First-principles data

Crystal  Space group  Theory  Remark  m_e* [mₑ]
Tl2InAlF6  R-3  r²SCAN  -  0.58
Tl2MgS4  R-3m  r²SCAN  -  0.13
SrPbF6 (strontium hexafluoroplumbate)  R-3  PBEsol  -  0.66
Zn2CdMgTe4  Cm  PBEsol  -  0.09
In3PTe3  Pmn21  r²SCAN+rVV10  -  0.11
ScRbF2BrCl  I4/mmm  r²SCAN+D3(BJ)  doubtful  1.72
Sr2TlSbO6  P21/c  r²SCAN  -  0.49
ErTb2Li3Se6  C2/m  r²SCAN  -  0.44
La2Si2O7 (lanthanum disilicate)  P1  r²SCAN  -  5.90
TiAgTlF6  P3  r²SCAN  -  15.00
ZrSrO2S  P4mm  WC  -  0.49
UCs2Br6Cl  R-3  r²SCAN+U  -  6.40